[r2SCAN+rVV10] C12H9Br3N2Zn (space group P-1): energy above hull = 248 meV/atom, cohesive energy = 4.89 eV/atom, density = 2.37 g/cm³
[r2SCAN+U] NiO9P3 (space group Pbcm): energy above hull = 56 meV/atom, density = 2.65 g/cm³